Simulation summary

formula; space group; theory; result
orthorhombic ScSi₂; Cmcm; r2SCAN meta-GGA; "absorption of a small sphere in water (400 to 700 nm) 14 μm²/μm³; absorption of a small sphere in water (700 to 1350 nm) 6.0 μm²/μm³"
orthorhombic B₄Co₆YZr; Pmmm; r2SCAN meta-GGA; "resistivity times mean free path along worst axis 46.4 ×10⁻¹⁶ Ω m²; spin polarisation of current 19 %"